{"formula": "orthorhombic Ni7Ge3(010) surface", "sg": "Cmmm", "xc": "DFT (r2SCAN)", "remark": "on (010), O next to Ge and Ni, H to Ni", "energy of H2O's fragments side by side in r2SCAN [eV]": -0.36}